Simulation summary

C17H9ClO3 (space group P-1) / r2SCAN+rVV10 / energy above the convex hull: 265 meV atom⁻¹ / cohesive energy: 5.53 eV per atom / density: 1.53 g cm⁻³